Computed values

## RuB2 on AlN(000-1)
r²SCAN with HSE06 band edges results
remark: this method failed its lab check
Schottky barrier Φn: 1.85 eV
Schottky barrier Φp: 3.75 eV

## Sb(011̄2) contact to single-layer MoSi₂N₄
r²SCAN+rVV10 with HSE06 band edges results
remark: this method failed a lab check: a barrier's change between two contacts, against spectra
Schottky barrier Φn: 0.485 eV
Schottky barrier Φp: 1.892 eV

## AlN(0001)–ErGa₃ interface
r²SCAN with HSE06 band edges results
remark: this method failed its lab check; 4f levels left out
Schottky barrier Φn: 1.94 eV
Schottky barrier Φp: 3.66 eV

## Pt2Ga3 on α-Ga2O3(0001)
r²SCAN with HSE06 band edges results
remark: this method failed its lab check
Schottky barrier Φn: 1.07 eV
Schottky barrier Φp: 3.55 eV

## P42/mnm IrO2(100) on Fm-3m CeO2(110)
r²SCAN+rVV10 with HSE06 band edges results
remark: this method failed a lab check: a barrier's change between two metals on one substrate
Schottky barrier Φn: 1.13 eV
Schottky barrier Φp: 2.35 eV

## In(001)/CuAlS₂(110) interface, coincidence cell 2
r²SCAN+rVV10 with HSE06 band edges results
remark: this method failed a lab check: a barrier's change between two metals on one substrate
Schottky barrier Φn: 1.68 eV
Schottky barrier Φp: 1.45 eV

## Ir(001)/KBr(110)
r²SCAN+rVV10 with HSE06 band edges results
Schottky barrier Φn: 2.19 eV

## Co₂Al₉(101)/KCuO₂(110) interface
r²SCAN+rVV10 with HSE06 band edges results
remark: this method failed a lab check: a barrier's change between two metals on one substrate
Schottky barrier Φn: 0.488 eV
Schottky barrier Φp: 2.45 eV

## Fm-3m Cu(110) on Immm Sr2PdO3(001)
r²SCAN+rVV10 with HSE06 band edges results
remark: this method failed a lab check: a barrier's change between two metals on one substrate
Schottky barrier Φn: 0.432 eV
Schottky barrier Φp: 1.60 eV

## H as an interstitial at the interface of MoSi2(001) on Si(110), 1.59×10¹⁴ per cm²
HSE06 results
remark: an idealized interface; the same calculation in r2SCAN failed its lab check
ΦBn: 0.66 eV
SBH for holes: 0.49 eV

## HfTe₂ contact to single-layer ZrS₃
r²SCAN+rVV10 with HSE06 band edges results
remark: this method failed a lab check: a barrier's change between two contacts, against spectra
Schottky barrier Φn: 0.286 eV
Schottky barrier Φp: 1.738 eV

## Ti₂AlN(0001)/MgSb₂O₆(101) interface
r²SCAN+rVV10 with HSE06 band edges results
remark: this method failed a lab check: a barrier's change between two metals on one substrate
Schottky barrier Φn: -0.17 eV
Schottky barrier Φp: 3.44 eV

## N-terminated diamond(110)–Bi interface
r²SCAN with HSE06 band edges results
remark: this method failed its lab check
Schottky barrier Φn: 1.69 eV
Schottky barrier Φp: 3.61 eV

## Pd(110)/BeO(112̄0) interface, coincidence cell 3
r²SCAN+rVV10 with HSE06 band edges results
remark: this method failed a lab check: a barrier's change between two metals on one substrate
Schottky barrier Φn: 5.36 eV
Schottky barrier Φp: 4.23 eV

## BeTe(110)–W interface
r²SCAN with HSE06 band edges results
remark: this method failed a lab check: a barrier's change between two contacts on one III–V crystal; this method failed a lab check: a barrier's change between two nitrides or other such compounds on Si or Ge
Schottky barrier Φn: 1.41 eV
Schottky barrier Φp: 0.999 eV

## BP(110)–HfMo₂ interface
r²SCAN with HSE06 band edges results
remark: this method failed its lab check
Schottky barrier Φn: 1.02 eV
Schottky barrier Φp: 0.92 eV

## Ru(0001) on LaOBr(001) (matlockite structure)
r²SCAN+rVV10 with HSE06 band edges results
Schottky barrier Φn: 1.56 eV

## interfacial arsenic impurity on silicon lattice sites, NiSi(010) on Si(001), 1.69×10¹⁴ per cm²
HSE06 results
remark: a nearly equal site gives another shift; an idealized interface; the same calculation in r2SCAN failed its lab check
ΦBn: 0.48 eV
SBH for holes: 0.67 eV

## MnIr(110)/WO₃(001) interface
r²SCAN+rVV10 with HSE06 band edges results
remark: this method failed a lab check: a barrier's change between two metals on one substrate
Schottky barrier Φn: -0.864 eV
Schottky barrier Φp: 2.53 eV

## Pm-3m HfRu(110) on Fddd Sc2Te3(001)
r²SCAN+rVV10 with HSE06 band edges results
remark: this method failed a lab check: a barrier's change between two metals on one substrate
Schottky barrier Φn: 0.158 eV
Schottky barrier Φp: 0.170 eV

## NiSi₂(111)/ThS₂(001) interface
r²SCAN+rVV10 with HSE06 band edges results
remark: this method failed a lab check: a barrier's change between two metals on one substrate
Schottky barrier Φn: 0.28 eV
Schottky barrier Φp: 1.37 eV

## NiSi2 on AlGaSb2(001)
r²SCAN with HSE06 band edges results
remark: this method failed a lab check: a barrier's change between two contacts on one III–V crystal; this method failed a lab check: a barrier's change between two nitrides or other such compounds on Si or Ge
Schottky barrier Φn: 0.52 eV
Schottky barrier Φp: 0.33 eV

## Mg(0001)/Sc₂Si₂O₇(110)
r²SCAN+rVV10 with HSE06 band edges results
Schottky barrier Φn: 1.12 eV

## interface between TiGe₂(010) and Ge(001)
HSE06 results
remark: an idealized interface; the same calculation in r2SCAN failed its lab check
ΦBn: 0.59 eV
SBH for holes: 0.16 eV

## WB₂(0001)/ZrSe₃(001) interface
r²SCAN+rVV10 with HSE06 band edges results
remark: this method failed a lab check: a barrier's change between two metals on one substrate
Schottky barrier Φn: -0.11 eV
Schottky barrier Φp: 1.06 eV

## Rh(100) contact to single-layer MoTe₂
r²SCAN+rVV10 with HSE06 band edges results
remark: this method failed a lab check: a barrier's change between two contacts, against spectra
Schottky barrier Φn: 0.804 eV
Schottky barrier Φp: 0.572 eV

## Fd-3m MgCu2(110) on Pbcn MgNb2O6(010)
r²SCAN+rVV10 with HSE06 band edges results
remark: this method failed a lab check: a barrier's change between two metals on one substrate
Schottky barrier Φn: 0.87 eV
Schottky barrier Φp: 4.31 eV

## SrNbO₃(100)/CdCN₂(112̄0) interface
r²SCAN+rVV10 with HSE06 band edges results
remark: this method failed a lab check: a barrier's change between two metals on one substrate
Schottky barrier Φn: 1.62 eV
Schottky barrier Φp: 1.97 eV

## Rh(111) contact to single-layer PtSe₂
r²SCAN+rVV10 with HSE06 band edges results
remark: this method failed a lab check: a barrier's change between two contacts, against spectra
Schottky barrier Φn: 1.154 eV
Schottky barrier Φp: 0.587 eV

## ZrO₁.₇₁N₀.₁₉/3C-SiC
r²SCAN with hybrid band edges results
remark: a learned potential made the glass; this method failed its lab check
CBO (ZrO1.71N0.19 − 3C-SiC): 1.655 eV
VBO (3C-SiC − ZrO1.71N0.19): 0.86 eV

## ThN(100)/FeAs₂(101) interface
r²SCAN+rVV10 with HSE06 band edges results
remark: this method failed a lab check: a barrier's change between two metals on one substrate
Schottky barrier Φn: 0.85 eV
Schottky barrier Φp: 0.47 eV

## PtSi(100)/SrO(100) interface
r²SCAN+rVV10 with HSE06 band edges results
remark: this method failed a lab check: a barrier's change between two metals on one substrate
Schottky barrier Φn: 0.92 eV
Schottky barrier Φp: 3.85 eV